Simulation summary

Zr2NiAl3 (R-3m)
functional: r2SCAN
volume of the conventional unit cell (hexagonal axes): 298.3 Å³
number of atoms in the cell: 18

LiCrS2 (P63mc, #186)
functional: PBE
volume of the conventional unit cell: 125.1 Å³
number of formula units Z: 2